1. hexagonal Hf₂InN [P6₃/mmc, hexagonal], aluminum interstitial: DFT-LDA binding energy of one added Al atom -2.80 eV, voltage for one added Al atom -0.93 V, volume that one added Al atom takes up 13.2 Å³, change of the cell's net moment with one Al atom added 0.00 μB